DFT results

TPSS gives Sc5InN6 (space group P2/m) a volume of the unit cell of 140.7 Å³ and a number of formula units Z of 1.

PET-OMAD-S (machine-learned potential) gives AgRbBi2S4 (space group C2) a volume of the unit cell of 461.2 Å³, a number of formula units Z of 2 and a volume per atom of 28.83 Å³.

PET-OMat-S (machine-learned potential) gives YFeGa5 (space group P4/mmm) a volume of the unit cell of 123.0 Å³ and a number of formula units Z of 1.

PBEsol gives Co2Ni2SiGe3 (space group Pm) a volume of the unit cell of 100.7 Å³ and a number of formula units Z of 1.

HSE06 predicts that HfRh2Fe (space group P4/mmm) (remark: not the ground state) has a volume of the unit cell of 60.82 Å³ and a number of atoms in the cell of 4.

PET-OMat-S (machine-learned potential) gives In2AlGaS4 (space group Cm) a volume of the unit cell of 398.6 Å³, a number of formula units Z of 2 and a volume per atom of 24.91 Å³.

r2SCAN+rVV10 gives KSn3As3 (space group Pnma) a volume of the unit cell of 810.9 Å³ and a number of atoms in the cell of 28.

r2SCAN predicts that Pd5Au2Cu (space group I4/mmm) has a volume of the unit cell of 242.9 Å³ and a number of atoms in the cell of 16.

revTPSS gives RbRhSe2 (space group R-3m) a volume of the unit cell (hexagonal axes, Z = 3) of 287.9 Å³.

MACE-MPA-0 (machine-learned potential) gives NbTaV2O8 (space group Pm) a volume of the unit cell (12 atoms) of 139.8 Å³.

r2SCAN+rVV10 gives Bi2MnSnS6 (space group Pnnm) a volume of the unit cell (20 atoms) of 444.2 Å³.

r2SCAN predicts that Rb2AuSb (space group Cmcm) has a volume of the unit cell (16 atoms) of 607.4 Å³ and a volume per atom of 37.96 Å³.

PBE gives DyCrSb3 (space group Pbcm) a volume of the unit cell (20 atoms) of 479.0 Å³.

rev-vdW-DF2 predicts that Os (space group P63/mmc) has a volume of the unit cell (2 atoms) of 28.10 Å³.

LDA predicts that rock-salt YS (space group Fm-3m) has a volume of the unit cell (Z = 4) of 159.3 Å³.

PBE predicts that La2Ag4MgCd (space group P4/mmm) has a volume of the unit cell of 191.8 Å³, a number of atoms in the cell of 8 and a volume per atom of 23.98 Å³.

GFN1-xTB (tight binding) predicts that zinc-blende SnGe has a volume of the unit cell of 226.2 Å³ and a number of formula units Z of 4.

PBEsol predicts that TaNbP2 (space group P4/mmm) has a volume of the unit cell of 63.17 Å³ and a number of formula units Z of 1.

PBE predicts that Al2CTe (space group R3m) has a volume of the unit cell (hexagonal axes) of 235.0 Å³ and a number of atoms in the cell of 12.

LDA predicts that Zr6RuSe2 (space group P-62m) has a volume of the unit cell (Z = 1) of 171.4 Å³.

optB88-vdW predicts that SnSi3 (space group P2_1/m) has a volume of the unit cell of 193.6 Å³ and a number of formula units Z of 2.

mBEEF predicts that KCsLi2S2 (space group P4mm) has a volume of the unit cell of 148.7 Å³ and a number of formula units Z of 1.

r2SCAN predicts that Te (space group P3121) has a volume of the unit cell of 107.1 Å³, a number of atoms in the cell of 3 and a volume per atom of 35.69 Å³.

PBEsol predicts that Ag3Ge (space group Pmmn) has a volume of the unit cell (8 atoms) of 134.1 Å³.

EAM (force field) gives face-centered cubic Mg a volume of the unit cell (4 atoms) of 90.74 Å³.

PET-OMAD-S (machine-learned potential) gives AgAuZnCl4 (space group I-4) a volume of the unit cell (Z = 2) of 345.5 Å³ and a volume per atom of 24.68 Å³.

rev-vdW-DF2 gives ZnSiN2 (space group P-6m2) a volume of the unit cell (4 atoms) of 48.62 Å³.

PET-MAD-S 1.6 (machine-learned potential) predicts that BaAl2GaSi (space group I4mm) has a volume of the unit cell (10 atoms) of 218.2 Å³.

TM gives ScHfRh2 (space group Fm-3m) a volume of the unit cell (Z = 4) of 268.1 Å³.

PBEsol predicts that MnNiBr4 (space group P4/nbm) has a volume of the unit cell (Z = 2) of 274.6 Å³ and a volume per atom of 22.88 Å³.

rigid-ion Morse (force field) gives MgZnO2 (space group Pmm2) a volume of the unit cell (12 atoms) of 142.6 Å³ and a volume per atom of 11.88 Å³.

MACE-MPA-0 (machine-learned potential) gives YZnSbO (space group R-3m) a volume of the unit cell (hexagonal axes, 24 atoms) of 487.1 Å³ and a volume per atom of 20.30 Å³.